According to PBEsol+DMFT, ZrCo2Sb2 (space group P-3m1, trigonal) (3 GPa) has an electronic specific heat coefficient of 11.705 mJ/(mol K²).